First-principles data

According to r2SCAN meta-GGA, Sr4CaFe2O6S2 (P-4m2, #115) has an energy above the ground-state hull of 61 meV per atom, a cohesive energy per atom of 5.23 eV/atom and a crystallographic density D_x of 4.33 g cm⁻³.
According to r2SCAN meta-GGA, CaAgGa4 (Cmcm, #63) has a bulk modulus K of 63 GPa.